Within PBE, bcc Li (at 2 GPa) is found to have a coefficient of linear expansion at room temperature averaged over the three principal axes of 25.14 10⁻⁶/K, a Grüneisen constant γ at room temperature of 0.741, a constant-pressure heat capacity (Cp) at room temperature of 22.78 J/(mol K) and an entropy at 298.15 K of 25.73 J/(mol K). In the lab, Li (Im-3m) at ambient pressure shows a Grüneisen parameter of 0.81. In the lab, Li (bcc (A2), Im-3m) at ambient pressure shows a standard entropy of 28.03 J/(mol K) (298 K). In the lab, Li (bcc, Im-3m) at ambient pressure shows a linear thermal expansion coefficient of 45 10⁻⁶/K (295 K) and a heat capacity of 24.77 J/(mol K) (293.15 K).
Within PET-OMAD-S (machine-learned potential), Zn₄Te₃O [P4̄3m] is found to have a coefficient of linear expansion at room temperature averaged over the three principal axes of 8.962 10⁻⁶/K, a Grüneisen constant γ at room temperature of 0.991, a constant-pressure heat capacity (Cp) at room temperature of 189.36 J/(mol K) and an entropy at 298.15 K of 296.32 J/(mol K).